First-principles data

DFT-LDA gives β-HGaO2 (space group Pmn21) a cell volume (Z = 2) of 61.16 Å³.
GFN1-xTB (tight binding) predicts that WZrSe4 (space group P-6m2) has a cell volume (Z = 1) of 127.7 Å³.
r2SCAN meta-GGA predicts that Ga3Ca4 (space group P4/mmm) has a cell volume of 195.6 Å³ and a number of formula units Z of 1.
optPBE-vdW gives CrBrI2 (space group Amm2) (remark: not the ground state) a cell volume of 559.2 Å³ and a number of atoms in the cell of 16.
HSEsol predicts that IrLaSiP (space group P4/nmm) has a cell volume (Z = 2) of 154.8 Å³.
rev-vdW-DF2 gives La3Si2 (space group P4/mbm) a cell volume (Z = 2) of 273.8 Å³.
PET-OMat-S (machine-learned potential) gives SrCsCO3F (space group P-6m2) a cell volume (Z = 1) of 127.7 Å³.
r2SCAN meta-GGA gives TiScBr6 (space group R-3) a cell volume (hexagonal axes, Z = 3) of 673.1 Å³.
r2SCAN meta-GGA gives TcMg2CaN4 (space group Pmn2_1) a cell volume (Z = 2) of 222.4 Å³.
DFT (PBEsol) gives MoSi2-type Hf2Cu (space group I4/mmm) a cell volume of 108.1 Å³ and a number of atoms in the cell of 6.
r2SCAN+rVV10 gives Zr2TlAsSe2 (space group R-3m) a cell volume (hexagonal axes, 18 atoms) of 428.4 Å³.
SevenNet-0 (machine-learned potential) gives Sn4Ag3Au2Ni3 (space group P2/m) a cell volume (12 atoms) of 216.1 Å³ and a volume per atom of 18.01 Å³.
HSE06 hybrid DFT gives Al2La4O (space group I4/mmm) a cell volume of 403.7 Å³ and a number of formula units Z of 2.
r2SCAN meta-GGA predicts that Sn(SeO3)2 (space group Pa-3) has a cell volume (36 atoms) of 556.6 Å³.
PET-OMAD-S (machine-learned potential) predicts that ordered ZrRh6Al0.5Ga0.5 (space group I4/mmm) has a cell volume of 454.7 Å³, a number of atoms in the cell of 32 and a volume per atom of 14.21 Å³.
r2SCAN meta-GGA predicts that NbTaCd2O6 (space group Ima2) has a cell volume of 600.8 Å³ and a number of formula units Z of 4.